Calculated properties

HSE06 with spin–orbit coupling predicts that Ba3Ta2S8 in P2/m has an intrinsic Seebeck coefficient at 900 K of -336 uV/K.
r²SCAN with spin–orbit coupling gives CaMg2P2 in P-3m1 an intrinsic Seebeck coefficient at 900 K of -329 uV/K.
r²SCAN with spin–orbit coupling predicts that Ca2AuN in Cmcm (remark: The undoped crystal's own electrons and holes change the coefficient by 10 μV/K or more up to 10²⁰ per cm³ at 300 K, up to 10²⁰ at 600 K and up to 10²¹ at 900 K, and the second set's often at heavier doping and lower temperature too. Those values, of which some even have their sign reversed, hang on the overlap, and on giving electrons and holes the same relaxation time. r2SCAN can close a real gap. HSE06 gives these bands no gap) has an intrinsic c-axis thermopower at 300 K of -37 uV/K, an intrinsic c-axis thermopower at 600 K of -19 uV/K and an intrinsic c-axis thermopower at 900 K of -3 uV/K.
r²SCAN with spin–orbit coupling gives BiCuSCl2 in Cmcm (remark: The undoped crystal's own electrons and holes change the coefficient by 10 μV/K or more up to 10¹⁹ per cm³ at 600 K and up to 10²⁰ at 900 K, and the second set's often at heavier doping and lower temperature too. Those values, of which some even have their sign reversed, hang on the gap, and on giving electrons and holes the same relaxation time. r2SCAN usually makes a gap too narrow. HSE06 gives these bands a gap of 1.26 eV) an intrinsic Seebeck coefficient at 300 K of -352 uV/K, an intrinsic Seebeck coefficient at 600 K of -191 uV/K and an intrinsic Seebeck coefficient at 900 K of -133 uV/K.
HSE06 with spin–orbit coupling predicts that anti-K2NiF4-type Ba4As2O has an intrinsic Seebeck coefficient at 600 K of -276 uV/K and an intrinsic Seebeck coefficient at 900 K of -286 uV/K.
HSE06 with spin–orbit coupling gives CaAuScSe3 in P21/m a Seebeck coefficient along the maximum-conductivity direction at zero doping and T = 300 K of 54 uV/K, a Seebeck coefficient along the maximum-conductivity direction at zero doping and T = 600 K of 68 uV/K, a Seebeck coefficient along the maximum-conductivity direction at zero doping and T = 900 K of 76 uV/K, a 300 K undoped thermopower along the axis of second-highest σ of -192 uV/K, a 600 K undoped thermopower along the axis of second-highest σ of -141 uV/K and a 900 K undoped thermopower along the axis of second-highest σ of -126 uV/K.
r²SCAN with spin–orbit coupling predicts that TaMoN in P4/nmm (remark: The undoped crystal's own electrons and holes change the coefficient by 10 μV/K or more up to 10²¹ per cm³ at 300 K, up to 10²¹ at 600 K and up to 10²¹ at 900 K, and the second set's often at heavier doping and lower temperature too. Those values hang on the overlap, and on giving electrons and holes the same relaxation time. r2SCAN can close a real gap. HSE06 gives these bands no gap) has an intrinsic Seebeck coefficient at 300 K of 1 uV/K, an intrinsic Seebeck coefficient at 600 K of 4 uV/K and an intrinsic Seebeck coefficient at 900 K of 7 uV/K.
r²SCAN with spin–orbit coupling gives RbAu(SeO4)2 in C2/m (remark: The holes are so heavy that they may hop rather than move in bands, which the calculation assumes) an intrinsic Seebeck coefficient at 900 K of -624 uV/K.
r²SCAN with spin–orbit coupling predicts that bismuth telluride iodide in P3m1 (remark: The undoped crystal's own electrons and holes change the coefficient by 10 μV/K or more up to 10¹⁹ per cm³ at 600 K and up to 10¹⁹ at 900 K, and the second set's often at heavier doping and lower temperature too. Those values, of which some even have their sign reversed, hang on the gap, and on giving electrons and holes the same relaxation time. r2SCAN usually makes a gap too narrow. HSE06 gives these bands a gap of 0.44 eV) has an intrinsic Seebeck coefficient at 300 K of -116 uV/K, an intrinsic Seebeck coefficient at 600 K of -80 uV/K and an intrinsic Seebeck coefficient at 900 K of -64 uV/K.
r²SCAN with spin–orbit coupling gives CuAs3O8 in C2/m (remark: The undoped crystal's own electrons and holes change the coefficient by 10 μV/K or more up to 10²⁰ per cm³ at 300 K, up to 10²¹ at 600 K and up to 10²¹ at 900 K, and the second set's often at heavier doping and lower temperature too. Those values, of which some even have their sign reversed, hang on the gap, and on giving electrons and holes the same relaxation time. r2SCAN usually makes a gap too narrow. HSE06 gives these bands a gap of 0.96 eV; The holes are so heavy that they may hop rather than move in bands, which the calculation assumes) a Seebeck coefficient along the maximum-conductivity direction at zero doping and T = 300 K of -203 uV/K, a Seebeck coefficient along the maximum-conductivity direction at zero doping and T = 600 K of -148 uV/K, a Seebeck coefficient along the maximum-conductivity direction at zero doping and T = 900 K of -137 uV/K, a 300 K undoped thermopower along the axis of second-highest σ of -190 uV/K, a 600 K undoped thermopower along the axis of second-highest σ of -148 uV/K and a 900 K undoped thermopower along the axis of second-highest σ of -128 uV/K.
r²SCAN with spin–orbit coupling predicts that BiInS2 in C2/c (remark: The undoped crystal's own electrons and holes change the coefficient by 10 μV/K or more up to 10²¹ per cm³ at 300 K, up to 10²¹ at 600 K and up to 10²¹ at 900 K, and the second set's often at heavier doping and lower temperature too. Those values, of which some even have their sign reversed, hang on the overlap, and on giving electrons and holes the same relaxation time. r2SCAN can close a real gap. HSE06 gives these bands no gap) has a Seebeck coefficient along the maximum-conductivity direction at zero doping and T = 300 K of -1 uV/K, a Seebeck coefficient along the maximum-conductivity direction at zero doping and T = 600 K of -2 uV/K, a 300 K undoped thermopower along the axis of second-highest σ of -2 uV/K, a 600 K undoped thermopower along the axis of second-highest σ of -4 uV/K and a 900 K undoped thermopower along the axis of second-highest σ of -6 uV/K.
HSE06 with spin–orbit coupling predicts that BaMg2Si2 in I4/mmm has a Seebeck coefficient Sa of the undoped material at 300 K of 2 uV/K, a Seebeck coefficient Sa of the undoped material at 600 K of 5 uV/K, a Seebeck coefficient Sa of the undoped material at 900 K of 8 uV/K, an intrinsic c-axis thermopower at 300 K of 15 uV/K, an intrinsic c-axis thermopower at 600 K of 18 uV/K and an intrinsic c-axis thermopower at 900 K of -7 uV/K.
r²SCAN with spin–orbit coupling predicts that FeSi-type ruthenium monosilicide (remark: The undoped crystal's own electrons and holes change the coefficient by 10 μV/K or more up to 10¹⁹ per cm³ at 300 K, up to 10²¹ at 600 K and up to 10²¹ at 900 K, and the second set's often at heavier doping and lower temperature too. Those values, of which some even have their sign reversed, hang on the gap, and on giving electrons and holes the same relaxation time. HSE06 gives these bands a gap of 0.64 eV) has an intrinsic Seebeck coefficient at 300 K of -116 uV/K, an intrinsic Seebeck coefficient at 600 K of -68 uV/K and an intrinsic Seebeck coefficient at 900 K of -35 uV/K.
r²SCAN with spin–orbit coupling predicts that MgHgSi2As4 in I-4 (remark: The undoped crystal's own electrons and holes change the coefficient by 10 μV/K or more up to 10¹⁸ per cm³ at 900 K, and the second set's often at heavier doping and lower temperature too. Those values hang on the gap, and on giving electrons and holes the same relaxation time. r2SCAN usually makes a gap too narrow. HSE06 gives these bands a gap of 1.46 eV) has a Seebeck coefficient Sa of the undoped material at 600 K of -689 uV/K, a Seebeck coefficient Sa of the undoped material at 900 K of -490 uV/K, an intrinsic c-axis thermopower at 600 K of -401 uV/K and an intrinsic c-axis thermopower at 900 K of -294 uV/K.
HSE06 with spin–orbit coupling gives B1 scandium mononitride an intrinsic Seebeck coefficient at 600 K of -235 uV/K and an intrinsic Seebeck coefficient at 900 K of -161 uV/K.
r²SCAN with spin–orbit coupling gives Ca3SiO in Pnma (remark: The undoped crystal's own electrons and holes change the coefficient by 10 μV/K or more up to 10¹⁸ per cm³ at 600 K and up to 10¹⁹ at 900 K, and the second set's often at heavier doping and lower temperature too. Those values hang on the gap, and on giving electrons and holes the same relaxation time. r2SCAN usually makes a gap too narrow. HSE06 gives these bands a gap of 0.62 eV) an intrinsic Seebeck coefficient at 300 K of -35 uV/K, an intrinsic Seebeck coefficient at 600 K of 35 uV/K and an intrinsic Seebeck coefficient at 900 K of 49 uV/K.
HSE06 with spin–orbit coupling gives WMo2Te6 in P3m1 a Seebeck coefficient Sa of the undoped material at 600 K of 124 uV/K and a Seebeck coefficient Sa of the undoped material at 900 K of 51 uV/K.
HSE06 with spin–orbit coupling predicts that chromium dinitride in P-6m2 has an intrinsic Seebeck coefficient at 300 K of 146 uV/K, an intrinsic Seebeck coefficient at 600 K of 82 uV/K and an intrinsic Seebeck coefficient at 900 K of 61 uV/K.
r²SCAN with spin–orbit coupling predicts that Mg3Zr2TiN6 in C2/m (remark: The undoped crystal's own electrons and holes change the coefficient by 10 μV/K or more up to 10¹⁸ per cm³ at 900 K, and the second set's often at heavier doping and lower temperature too. Those values hang on the gap, and on giving electrons and holes the same relaxation time. r2SCAN usually makes a gap too narrow. HSE06 gives these bands a gap of 1.72 eV) has an intrinsic Seebeck coefficient at 600 K of -304 uV/K and an intrinsic Seebeck coefficient at 900 K of -213 uV/K.
r²SCAN with spin–orbit coupling gives Mg2HgTe3 in Cc an intrinsic Seebeck coefficient at 900 K of -469 uV/K.
r²SCAN with spin–orbit coupling predicts that BaMg2P2 in P-3m1 has a Seebeck coefficient Sa of the undoped material at 900 K of -388 uV/K and an intrinsic c-axis thermopower at 900 K of 457 uV/K.
r²SCAN with spin–orbit coupling predicts that Cu4HfTe4 in I-42m (remark: The undoped crystal's own electrons and holes change the coefficient by 10 μV/K or more up to 10¹⁸ per cm³ at 900 K, and the second set's often at heavier doping and lower temperature too. Those values hang on the gap, and on giving electrons and holes the same relaxation time. r2SCAN usually makes a gap too narrow. HSE06 gives these bands a gap of 1.88 eV) has a Seebeck coefficient Sa of the undoped material at 900 K of 125 uV/K and an intrinsic c-axis thermopower at 900 K of -183 uV/K.
r²SCAN with spin–orbit coupling predicts that half-Heusler HoNiSb (remark: The undoped crystal's own electrons and holes change the coefficient by 10 μV/K or more up to 10¹⁹ per cm³ at 600 K and up to 10²⁰ at 900 K, and the second set's often at heavier doping and lower temperature too. Those values hang on the gap, and on giving electrons and holes the same relaxation time. In the DFT code and without spin-orbit coupling, HSE06 gives these bands a gap of 0.44 eV) has an intrinsic Seebeck coefficient at 300 K of 144 uV/K, an intrinsic Seebeck coefficient at 600 K of 61 uV/K and an intrinsic Seebeck coefficient at 900 K of 27 uV/K.
r²SCAN with spin–orbit coupling predicts that hexagonal Sb2Te in P-3m1 (remark: The undoped crystal's own electrons and holes change the coefficient by 10 μV/K or more up to 10¹⁹ per cm³ at 300 K, up to 10²⁰ at 600 K and up to 10²⁰ at 900 K, and the second set's often at heavier doping and lower temperature too. Those values, of which some even have their sign reversed, hang on the gap, and on giving electrons and holes the same relaxation time. r2SCAN usually makes a gap too narrow) has a Seebeck coefficient Sa of the undoped material at 300 K of 62 uV/K, a Seebeck coefficient Sa of the undoped material at 600 K of 25 uV/K, a Seebeck coefficient Sa of the undoped material at 900 K of -1 uV/K, an intrinsic c-axis thermopower at 300 K of -31 uV/K, an intrinsic c-axis thermopower at 600 K of -27 uV/K and an intrinsic c-axis thermopower at 900 K of -30 uV/K.
r²SCAN with spin–orbit coupling gives ordered HgSe0.5S0.5 in I-42d (remark: The undoped crystal's own electrons and holes change the coefficient by 10 μV/K or more up to 10¹⁹ per cm³ at 300 K, up to 10²⁰ at 600 K and up to 10²⁰ at 900 K, and the second set's often at heavier doping and lower temperature too. Those values, of which some even have their sign reversed, hang on the gap, and on giving electrons and holes the same relaxation time. r2SCAN can close a real gap. HSE06 gives these bands a gap of 0.01 eV) a Seebeck coefficient Sa of the undoped material at 300 K of -51 uV/K, a Seebeck coefficient Sa of the undoped material at 600 K of -39 uV/K, a Seebeck coefficient Sa of the undoped material at 900 K of -31 uV/K, an intrinsic c-axis thermopower at 300 K of -50 uV/K, an intrinsic c-axis thermopower at 600 K of -39 uV/K and an intrinsic c-axis thermopower at 900 K of -31 uV/K.
r²SCAN with spin–orbit coupling gives LaBi5O9 in Cm a Seebeck coefficient along the maximum-conductivity direction at zero doping and T = 900 K of -142 uV/K, a 900 K undoped thermopower along the axis of second-highest σ of -981 uV/K and an intrinsic Seebeck coefficient along the least conductive principal axis at 900 K of -882 uV/K.
HSE06 with spin–orbit coupling predicts that In3AlN4 in Cm has an intrinsic Seebeck coefficient at 900 K of -647 uV/K.
r²SCAN with spin–orbit coupling predicts that ordered Ga0.75Al0.25P in I-42m has an intrinsic Seebeck coefficient at 900 K of -70 uV/K.
r²SCAN with spin–orbit coupling predicts that HgSnS in P3m1 (remark: The undoped crystal's own electrons and holes change the coefficient by 10 μV/K or more up to 10¹⁹ per cm³ at 600 K and up to 10¹⁹ at 900 K, and the second set's often at heavier doping and lower temperature too. Those values, of which some even have their sign reversed, hang on the gap, and on giving electrons and holes the same relaxation time. r2SCAN usually makes a gap too narrow. HSE06 gives these bands a gap of 0.62 eV) has a Seebeck coefficient Sa of the undoped material at 300 K of -762 uV/K, a Seebeck coefficient Sa of the undoped material at 600 K of -437 uV/K, a Seebeck coefficient Sa of the undoped material at 900 K of -329 uV/K, an intrinsic c-axis thermopower at 300 K of 366 uV/K, an intrinsic c-axis thermopower at 600 K of 198 uV/K and an intrinsic c-axis thermopower at 900 K of 138 uV/K.
r²SCAN with spin–orbit coupling predicts that dysprosium trihydride in P-3c1 (remark: The undoped crystal's own electrons and holes change the coefficient by 10 μV/K or more up to 10¹⁹ per cm³ at 300 K, up to 10¹⁹ at 600 K and up to 10²⁰ at 900 K, and the second set's often at heavier doping and lower temperature too. Those values hang on the gap, and on giving electrons and holes the same relaxation time. r2SCAN can close a real gap. In the DFT code and without spin-orbit coupling, HSE06 gives these bands a gap of 0.22 eV) has an intrinsic Seebeck coefficient at 300 K of 11 uV/K, an intrinsic Seebeck coefficient at 600 K of 13 uV/K and an intrinsic Seebeck coefficient at 900 K of 13 uV/K.
r²SCAN with spin–orbit coupling predicts that Ca4P2Se in Fd-3m has an intrinsic Seebeck coefficient at 900 K of -598 uV/K.
HSE06 with spin–orbit coupling predicts that proustite (silver thioarsenite) has a Seebeck coefficient Sa of the undoped material at 900 K of 110 uV/K and an intrinsic c-axis thermopower at 900 K of -376 uV/K.